First-principles data

Calculations on IrNdSi3 (I4mm) with r2SCAN meta-GGA (remark: other calculations of this phase find no net moment) yield a total spin moment of 3.13 μB per formula unit.